Q: What does r2SCAN give for PdPt₂Au₉ (P4/mmm)?
A: The energy above hull is 24 meV/atom, the cohesive energy is 3.86 eV/atom, the states at Fermi level is 0.35 per eV per atom, the unenhanced Sommerfeld coefficient is 10.0 mJ/(mol K²), the density is 18.59 g/cm³ and the formation energy with spin-orbit coupling is -0.010 eV/atom.

Task: estimate the r2SCAN result for Li₂CaAu₂As₂ (R-3m).
Answer: energy above hull 0.0 meV/atom, cohesive energy 3.34 eV/atom, states at Fermi level 0.13 per eV per atom, unenhanced Sommerfeld coefficient 2.10 mJ/(mol K²), density 7.56 g/cm³ and formation energy with spin-orbit coupling -0.801 eV/atom